- Ca3Au2In3 [P-62m]: r2SCAN free-carrier plasma frequency 5.20 eV, root-mean-square Fermi velocity 7.74 ×10⁵ m/s, product of electrical resistivity ρ and carrier mean free path λ 15.4 ×10⁻¹⁶ Ω m², smallest intraband plasma frequency 5.12 eV, plasma frequency along the direction where it is highest 5.37 eV, resistivity–mean free path product along the best axis 13.4 ×10⁻¹⁶ Ω m²
- LiPdIn2 [Fm-3m]: r2SCAN PDOS(EF) of palladium 4d orbitals per eV per atom of Pd 0.15, PDOS(EF) of indium 5s orbitals per eV per atom of In 0.084, PDOS(EF) of indium 5p orbitals per eV per atom of In 0.30
- C6H14ClNO [P21]: r²SCAN+rVV10 density of states effective mass for electrons 1.2 mₑ, conduction band effective density of states Nc at 300 K 3.5e+19 per cm³, splitting between the lowest and second-lowest conduction bands 0.73 eV, mh* 13 mₑ, mdh* 14 mₑ, VB effective density of states at 300 K 1.3e+21 per cm³
- ScTaO4 [Pnc2], interstitial Ta, in the growth that favours it most: r²SCAN with HSE06 band edges defect formation energy ΔHD,q (q = +4, EF = EV) -11.64 eV, defect formation energy ΔHD,q (q = +3, EF = EV) -8.10 eV, defect formation energy ΔHD,q (q = +2, EF = EV) -4.14 eV, defect formation energy ΔHD,q (q = +1, EF = EV) 0.03 eV, defect formation energy ΔHD,q (q = 0, EF = EV) 4.36 eV
- CdIn2SnO6 [R-3]: HSE06 electron effective mass 0.22 mₑ
- K2PbCl4 [C2/m]: WC transverse acoustic velocity vT in polycrystalline form 1.581 km s⁻¹, Debye temperature (elastic) 167.6 K
- SrPuO3 [Imma]: r2SCAN energy above hull (E_hull) 42 meV atom⁻¹, cohesion energy 6.03 eV atom⁻¹, crystal density 7.97 g/cm³, formation enthalpy with spin-orbit coupling -3.354 eV atom⁻¹
- Au3Ag2In3 [C2/m], Pb substituting for In (next to 4 Ag and 6 Au), 1 in 9: r²SCAN+SOC (remark: doubtful: it includes the strain energy of another functional's geometry) substitution energy E_sub 0.64 eV
- Sr3Al2O6 [R-3]: PBE0 (remark: without LO-TO splitting) ω_max(Γ) 908 cm⁻¹
- SiO2 [Ibam], n-type carriers: HSE06 + SOC Seebeck coefficient at 300 K and a carrier concentration of 1e+18 cm⁻³ -405 uV/K, Seebeck coefficient at 300 K and a carrier concentration of 1e+19 cm⁻³ -214 uV/K, Seebeck coefficient at 300 K and a carrier concentration of 1e+20 cm⁻³ -70 uV/K
- HfNbFeSi2 [C2/m]: r2SCAN Si 3p electron count per atom (filled states) 2.9, Si 3p-band center vs. EF (occupied states) -3.92 eV
- YTi2Rh3 [P4/mmm]: r2SCAN small-sphere absorption in water over the 400–700 nm range 12 μm²/μm³, small-sphere absorption in water over the 700–1350 nm range 4.7 μm²/μm³
- amorphous BC:H (25 at.% B, 43 at.% C and 32 at.% H, density 2.374 g/cm³): r²SCAN+rVV10 (remark: a learned potential made the glass; the glass is under strong stress) cv (harmonic, 100 K) 0.145 kJ/(kg K), cv (harmonic, 150 K) 0.326 kJ/(kg K), cv (harmonic, 200 K) 0.535 kJ/(kg K), cv (harmonic, 250 K) 0.754 kJ/(kg K), cv (harmonic, 300 K) 0.970 kJ/(kg K), cv (harmonic, 400 K) 1.36 kJ/(kg K)
- ordered Hf0.5Zr0.5O2 [Pc], Ta atom occupying a Hf lattice site complexed with a Ga atom occupying a Hf lattice site, an ordered alloy: r2SCAN (remark: some electrons of Ga_Hf–Ta_Hf(-4) may be the host's own; the host may rearrange around Ga_Hf–Ta_Hf(-4)) metastable (-3/-4) transition level above the valence band 4.44 eV
- K3LiSiO4 [P21/c]: r²SCAN + SOC SOC-induced valence-band spin splitting 0.00 meV, linear spin-splitting coefficient for holes 0.00 eV Å, conduction-electron spin splitting 0.00 meV, conduction-band spin-splitting coefficient α 0.00 eV Å
- C10H22PPt [P-1]: r²SCAN+rVV10 computed minimum direct band gap 3.39 eV, computed fundamental gap including spin–orbit effects 3.33 eV
- Zr5N6 [P63/mmc]: r2SCAN net spin moment 0.00 μB/atom
- ZnV3O7 [P-1]: r²SCAN+U bulk modulus −V(∂P/∂V) 74.0 GPa
- HgSnBi [I4mm]: RPA@r²SCAN (remark: doubtful: it includes the strain energy of another functional's geometry) heat of formation 0.12 eV atom⁻¹
- Mg2V2O7 [C2/m]: r2SCAN incompressibility 114 GPa
- Sr2PdGa3 [Pmm2]: r2SCAN L* value 82, redness (a*) -5, CIE b* 13, C* 14
- dittmarite-type NH4MnPO4·H2O: r²SCAN+U+rVV10 and HSE06 (remark: has imaginary modes) high-frequency relative permittivity 2.56, RI 1.60, optical birefringence 0.041, reflectivity below the band gap 0.053, electronic polarizability αe 9.91 Å³ per formula unit, highest polar LO phonon frequency 3588 cm⁻¹
- Pt2Ge [I4/mmm]: r2SCAN EPC constant λ 0.27, proportion of the total e-ph coupling strength λ carried by the three lowest-lying branches 72 %, SC transition temperature (Tc) 0.00 K, superconducting critical temperature Tc (anisotropic calculation) 0.13 K, Sommerfeld constant γ including the electron-phonon factor (1 + λ) 2.3 mJ/(K² mol of formula units), total DOS at the Fermi level (both spins) 0.26 per eV per atom
- BaMg2(AsO4)2 [R-3]: DD-r²SCANH with spin-orbit coupling energy by which the lowest direct gap exceeds the band gap with the DD-r2SCANH functional 0.00 eV